Calculated properties

We ran HSE06 hybrid DFT on a (001) slab of CaGeMn [P4/nmm, No. 129] (Ca termination above Ge, from the bulk band edges) and found that its surface electron affinity is 1.8 eV.
When Cd5STe4 [I-4, No. 82] is calculated with r2SCAN meta-GGA, the shear modulus is 15 GPa and the Young's modulus of elasticity is 40 GPa.
We ran r2SCAN with hybrid band edges on amorphous Ti0.7B0.3O1.59N0.18 deposited on GaN (remark: a learned potential made the glass; this method failed a lab check: barrier for electrons) and found that its conduction band offset (Ti0.7B0.3O1.59N0.18 minus GaN) is 0.828 eV.
When Nb2Ru3Sc [P4/mmm, No. 123] is calculated with r2SCAN meta-GGA, the interband contribution to ε_2 at 3 eV is 28 and the interband contribution to ε_2 at 5 eV is 18.
We ran r2SCAN+rVV10 on CdCu2Se4Si [I-42m, No. 121] and found that its elongation of the crystal's equilibrium form is 1, its flatness of the equilibrium crystal shape is 1.37, its Wulff area ratio A_{hkl}/A_total for the dominant form is 37 %, its average surface energy of the equilibrium crystal shape is 0.58 J m-2, its formation energy of a 5-nanometer particle is -0.357 eV atom⁻¹ and its degree of sphericity of the equilibrium crystal habit is 0.94.
We ran r2SCAN meta-GGA on FeRhAl2 [P4/mmm] and found that its maximum ρλ over the transport axes is 19.6 ×10⁻¹⁶ Ω m².
When BrCl3CoCu [P1, No. 1] is calculated with HSE06 hybrid DFT, the calculated VBM–CBM gap is 2.2 eV.
When amorphous Sb35Ge15Se50 is calculated with r2SCAN+rVV10 (remark: a learned potential made the glass), the harmonic c_V at 100 K is 0.200 J g⁻¹ K⁻¹, the harmonic c_V at 150 K is 0.232 J g⁻¹ K⁻¹, the harmonic c_V at 200 K is 0.246 J g⁻¹ K⁻¹, the harmonic c_V at 250 K is 0.254 J g⁻¹ K⁻¹, the harmonic c_V at 300 K is 0.258 J g⁻¹ K⁻¹ and the harmonic c_V at 400 K is 0.262 J g⁻¹ K⁻¹.
When As on O's site in amorphous HfSiO4 (mean over sites) is calculated with HSE06 hybrid DFT (remark: this method missed its lab check; a learned potential made the glass), the -1 → 0 charge transition level above the valence band top, atoms fixed in the relaxed structure of charge state -1 is 2.51 eV and the unrelaxed charge transition level, energy below E_CBM, -1 → 0 in the -1 geometry is 3.43 eV.
We ran DFT (PBEsol) on Cl6GeNa2Sn [R3, No. 146] (-1.5% uniaxial strain along [1-100]) and found that its lowest Γ-point phonon frequency excluding acoustic modes (imaginary reported as negative) is 46.45 cm⁻¹, its one-third of the trace of the high-frequency dielectric tensor is 3.634 and its orientationally averaged refractive index in the long-wavelength limit is 1.906.
We ran r2SCAN + SOC on electrons in pyrite-type OsS2 [Pa-3] (remark: The undoped crystal's own electrons and holes change the coefficient by 10 μV/K or more up to 10¹⁹ per cm³ at 300 K, up to 10¹⁹ at 600 K and up to 10²⁰ at 900 K, and the second set's often at heavier doping and lower temperature too. Those values hang on the gap, and on giving electrons and holes the same relaxation time. r2SCAN usually makes a gap too narrow. HSE06 gives these bands a gap of 0.67 eV) and found that its absolute Seebeck coefficient S(T = 900 K) at doping level N = 1e+18 cm⁻³ is -85 μV/K, its absolute Seebeck coefficient S(T = 900 K) at doping level N = 1e+19 cm⁻³ is -87 μV/K and its absolute Seebeck coefficient S(T = 900 K) at doping level N = 1e+20 cm⁻³ is -88 μV/K.
We ran r2SCAN+U on O24P6VW3 [P1, No. 1] and found that its magnetic polarization J is 0.12 T.
We ran PBEsol+DMFT on CLaSi2V2 [P4/mmm, No. 123] (on the lattice of LaMo2Si2C) and found that its largest screened d-shell local moment in the paramagnetic phase is 0.488 μ_B, its largest instantaneous d-shell magnetic moment is 1.876 μ_B and its mass enhancement factor is 1.509.
We ran r2SCAN meta-GGA on SrAuIn3 [I4mm] and found that its Fermi-level density of states is 0.37 per eV per atom.
When GePt5Zn2 [Pbam, No. 55] is calculated with r2SCAN meta-GGA, the mean Bader charge on platinum atoms is -0.46 e, the mean Bader charge on zinc atoms is 0.76 e and the mean Bader charge on germanium atoms is 0.77 e.
When Al3Ba2CsLa4O22Ta2Ti2 [P21/c, No. 14] is calculated with HSE06 hybrid DFT, the calculated direct gap E_g^dir is 2.71 eV.